Simulation summary

IrCoSi2 (P2_1, #4) by MACE-MPA-0 (machine-learned potential) → frequency of the lowest Γ-point optical mode (negative values denote imaginary frequencies) 94.13 cm^-1